Simulation summary

When CsInSnI4 (cesium indium tin iodide) (space group I4mm) is calculated with r2SCAN+rVV10, the hole mass (in the ab plane) is 0.085 m_e and the hole mass (along c) is 41 m_e.
When the La-Ag-In compound La3AgIn3 (space group C2/m) is calculated with DFT (r2SCAN), the volume is 30.4 Å³ per atom.
When InHBr (space group Immm) is calculated with DFT-PBEsol, the static permittivity is 22.5.
When free holes in Zr2Pd2AlSb (zirconium palladium aluminum antimonide) (space group I-42d) is calculated with r2SCAN+SOC (remark: The undoped crystal's own electrons and holes change the coefficient by 10 μV/K or more up to 10¹⁹ per cm³ at 600 K and up to 10²⁰ at 900 K, and the second set's often at heavier doping and lower temperature too. Those values, of which some even have their sign reversed, hang on the gap, and on giving electrons and holes the same relaxation time. HSE06 gives these bands a gap of 0.79 eV), the Seebeck coefficient at 300 K (doping 1e+18 per cm³) is 705 μV/K, the Seebeck coefficient at 300 K (doping 1e+19 per cm³) is 507 μV/K, the Seebeck coefficient at 300 K (doping 1e+20 per cm³) is 310 μV/K and the Seebeck coefficient at 300 K (doping 1e+21 per cm³) is 125 μV/K.
We ran r2SCAN+rVV10 on the 1L-MoSSe (S side down)/Cu(111) interface and found that its unrelaxed work of separation is 0.980 J/m², its spacing is 2.334 Å, its work function of the contact is 5.026 eV and its change of vacuum level on adding the sheet is -0.969 eV.
When CsReCl6 (space group C2/c) is calculated with hybrid DFT (HSE06), the calculated least direct gap is 0.90 eV.
When Hf substituting for Nb in MgNb2Ir2 (space group P4/mbm) (1 in 12) is calculated with hybrid DFT (HSE06), the substitution energy is -0.76 eV.
When KBiCu2Cl6 (potassium bismuth copper chloride) (space group R-3) is calculated with r2SCAN+rVV10, the mean electron mass is 0.87 electron masses.
We ran DFT (r2SCAN) on the Ni-Cd compound NiCd (space group Fd-3m) and found that its elastic constant (C11) is 172 GPa, its elastic constant (C12) is 73.4 GPa and its elastic constant (C44) is 38.0 GPa.
When NiPd6Sb2 (nickel palladium antimonide) (space group R-3m) is calculated with DFT (r2SCAN), the states at Fermi level with spin-orbit coupling is 0.59 per eV per atom.
When SnGeSe2 (space group Pmc21) is calculated with vdW-DF-cx, the net moment is 0.00 μB per atom.
When AuHf4C2N (space group R-3m) is calculated with DFT (r2SCAN), the states at the Fermi level per eV per atom of its element (Hf 5d) is 0.58, the states at the Fermi level per eV per atom of its element (Au 5d) is 0.16, the states at the Fermi level per eV per atom of its element (C 2p) is 0.095 and the states at the Fermi level per eV per atom of its element (N 2p) is 0.16.
We ran r2SCAN+SOC on free holes in CsRb2PdF5 (cesium rubidium palladium fluoride) (space group P4/mbm) (remark: The holes are so heavy that they may hop rather than move in bands, which the calculation assumes) and found that its Seebeck coefficient at 600 K (doping 1e+18 per cm³) is 876 μV/K, its Seebeck coefficient at 600 K (doping 1e+19 per cm³) is 678 μV/K, its Seebeck coefficient at 600 K (doping 1e+20 per cm³) is 480 μV/K and its Seebeck coefficient at 600 K (doping 1e+21 per cm³) is 281 μV/K.
We ran DFT (r2SCAN) on Sr5In2Al3Sn (space group P-6m2) (remark: metallic, and in good metals electrons carry most of the heat) and found that its bulk over shear modulus is 1.75, its longitudinal sound speed is 3.89 km/s, its transverse sound speed is 2.22 km/s, its mean sound speed is 2.47 km/s, its Debye temperature is 236 K and its minimum lattice thermal conductivity is 0.48 W/(m K).
We ran DFT (r2SCAN) on V6IrSi (vanadium iridium silicide) (space group F4132) and found that its shear modulus is 120 GPa and its Young's modulus is 306 GPa.
When Bi7O5F11 (space group C2) is calculated with DFT (r2SCAN), the energy above hull is 0.0 meV/atom, the cohesive energy is 3.93 eV/atom, the density is 8.49 g/cm³ and the formation energy with spin-orbit coupling is -2.040 eV/atom.
When Zr4ON3F5 (space group P21/c) is calculated with DFT (r2SCAN), the electron density of states mass is 1.2 m_e, the effective density of conduction states at 300 K is 3.4e+19 per cm³, the distance to the next conduction band is 0.00 eV, the hole mass is 1.4 m_e, the hole density of states mass is 2.5 m_e and the effective density of valence states at 300 K is 9.8e+19 per cm³.
When HgRbSbSe3 (space group P21/c) is calculated with r2SCAN+rVV10, the mean electron mass is 0.32 electron masses.
When SiO2 (space group Cmc21) is calculated with DFT (r2SCAN), the powder d is 0.08 pm/V, the largest d with pump and harmonic polarised alike is 0.12 pm/V and the Miller ratio is 0.089 pm/V.
We ran r2SCAN+rVV10 with HSE06 band edges on a substitutional Mg impurity at the Cu site (Mg_Cu) in sulvanite-type TaCu3Te4 (remark: further charges may be stable) and found that its transition level above valence band (+1/0) is 1.21 eV and its transition level below conduction band (+1/0) is 0.51 eV.
When MgCsSbCl6 (space group P312) is calculated with PET-OMat-S (machine-learned potential) (remark: without LO-TO splitting), the top optical phonon is 281 cm⁻¹.
We ran DFT (LDA) on L12 ZnPt3 (space group Pm-3m) (on the lattice of CoPt3) and found that its lowest optical phonon at the zone centre (negative if imaginary) is 124.3 cm⁻¹.
When In4Sn (space group C2/m) is calculated with DFT (r2SCAN) (remark: elastically unstable), the elastic constant (C46) is -5.3 GPa.
We ran DFT (r2SCAN) on LaBa2SbO6 (space group R-3) and found that its volume is 16.2 Å³ per atom.
We ran DFT (r2SCAN) on the Ti-V-Mo compound TiVMo3 (space group Cmcm) and found that its states at the Fermi level per eV per atom of its element (Ti 3d) is 1.18, its states at the Fermi level per eV per atom of its element (V 3d) is 0.69 and its states at the Fermi level per eV per atom of its element (Mo 4d) is 0.63.
We ran DFT (r2SCAN) on Gd2Sc2Ga2O (space group I4/mmm) and found that its mean Bader basin volume (Gd) is 20.9 Å³, its mean Bader basin volume (Sc) is 11.4 Å³, its mean Bader basin volume (Ga) is 33.5 Å³ and its mean Bader basin volume (O) is 12.2 Å³.
When the Fe-Al compound Fe7Al3 (space group P4/mmm) is calculated with DFT (r2SCAN), the net moment is 0.00 μB per atom.
When Sr2BO3Br (space group P-3m1) is calculated with DFT (r2SCAN), the r2SCAN gap without the coupling is 3.79 eV.
When a random solid solution of Co0.25Ga0.75Pt3 (space group Pm-3m) is calculated with DFT (r2SCAN), the volume is 14.8 Å³ per atom.
When Ra6TeS5 (space group C2/m) is calculated with r2SCAN+rVV10, the nearest neighbours (Ra–S) is 3.21 Å and the nearest neighbours (Ra–Te) is 3.48 Å.
We ran r2SCAN+U shifted to the HSE06 gap on Mg2Ni2Ta2O9 (space group P-3c1) and found that its refractive index at 589 nm (across c) is 2.06 and its refractive index at 589 nm (along c) is 2.01.
When ruthenium-99 Mössbauer spectra of AgCuRuF6 (silver copper ruthenium fluoride) (space group P42nm) is calculated with DFT (r2SCAN), the isomer shift against Ru metal (Ru) is -0.62 mm/s, the quadrupole coupling (Ru) is 1.00 mm/s, the field gradient Vzz (Ru) is 12.9 ×10²¹ V/m² and the field gradient's asymmetry (Ru) is 0.99.